Computed values

tetragonal Al5Fe11W4 [I4/m, no. 87] by r2SCAN => total spin moment 0.00 μB/formula unit
CsPr2LuRe2O12 [R-3] by r²SCAN0 (remark: 4f moments left out) => total spin moment 0.00 μB/formula unit
cubic Ba2NaO6Ru [Fm-3m, no. 225] by r2SCAN (remark: another spin order may be lower) => total spin moment 1.00 μB/formula unit
orthorhombic AlCl2CrO2 [Pmm2, no. 25] by PBE (remark: other calculations of this phase find no net moment) => total spin moment 3.0 μB/formula unit
rhombohedral GeH2La2S2TeY2 [R3m, no. 160] by optB86b-vdW => total spin moment 0.00 μB/formula unit
monoclinic CuHgInTe3 [Cm, no. 8] by r2SCAN => total spin moment 0.00 μB/formula unit
monoclinic O8V3Zr [C2/m, no. 12] by PBEsol (remark: another spin order may be lower) => total spin moment 3.0 μB/formula unit
orthorhombic CuFeMg2Sb2 [Pnma, no. 62] by PBE => total spin moment 0.00 μB/formula unit
TiTaNiAl5 [P4/mmm] by TM (remark: another spin order may be lower) => total spin moment 1.03 μB/formula unit
tetragonal TiZn4Zr3 [P4/mmm, no. 123] by r2SCAN => total spin moment 0.00 μB/formula unit
hexagonal Co7Sn4 [P-6m2, no. 187] by r2SCAN (remark: another spin order may be lower) => total spin moment 8.76 μB/formula unit
Rh3Ga3Ge4 [R-3m] by r2SCAN => total spin moment 0.00 μB/formula unit
orthorhombic Fe2Sn [Cmmm, no. 65] by revPBE => total spin moment 0.00 μB/formula unit
tetragonal CuLiMgS2Se2Si [P-42_1m, no. 113] by r2SCAN => total spin moment 0.00 μB/formula unit
trigonal Ge2Li2Mg2Te5 [P-3m1, no. 164] by r²SCAN+rVV10 => total spin moment 0.00 μB/formula unit
rhombohedral Ag3O3Sb [R3c, no. 161] by r²SCAN+rVV10 => total spin moment 0.00 μB/formula unit